DFT results

At the r²SCAN shifted to the HSE06 gap level, tetragonal NaCu$_2$PSe$_4$ (space group I$\bar{4}$2m, tetragonal) shows an ordinary index n$_o$ at 589 nm (E ⊥ c) of 3.14 and a refractive index for 589 nm light polarised parallel to the c-axis of 3.21.